* orthorhombic silver tin chloride (Ag₃SnCl₈) (C222, no. 21): r²SCAN+rVV10 current spin polarization 9 %